[DFT (r2SCAN)] La5Sn2O12 [C2/m]: shortest Sn–O bond length = 2.05 Å, shortest La–O bond length = 2.40 Å
[DFT (r2SCAN)] Sn2AgRhLa [P4/nmm]: shortest Rh–Sn bond length = 2.57 Å, shortest Ag–Sn bond length = 2.81 Å, shortest La–Sn bond length = 3.46 Å
[r²SCAN+rVV10] CaZnSb2 [I4/mmm]: shortest Zn–Sb bond length = 2.75 Å, nearest-neighbour Sb–Sb distance = 3.04 Å, shortest Ca–Sb bond length = 3.29 Å
[DFT (r2SCAN)] AlPdEr [Pnma]: shortest Pd–Al bond length = 2.58 Å, shortest Er–Pd bond length = 2.81 Å